Calculations on the Vac_In defect in PtIn6Ge2O9 [Fm-3m] (at the chemical potential limit most favorable to the defect) with r2SCAN with HSE06 band edges yield a defect formation energy of the -1 charge state for E_F at the valence band edge of 3.35 eV. With r²SCAN, we obtain for Sc4ON [Imma] a total magnetic moment per atom of 0.03 μB per atom. Calculations on the Ho/In2AsP(001) interface with r²SCAN yield an interface energy of -3.27 J/m2. With r²SCAN, we obtain for Zr6PdGa [Pm-3] an unscreened Drude plasma frequency ħω_p of 3.42 eV, a lowest-energy plasmon of 16.13 eV, a LSPR quality factor −ε′/ε″ (λ = 633 nm) of 0.76, a total solar absorptance of an opaque surface of 32 %, a daylight transmittance of a 10 nm film of 21 % and an absorptive part ε_2 of the interband dielectric function averaged from 800 to 2500 nm of 54.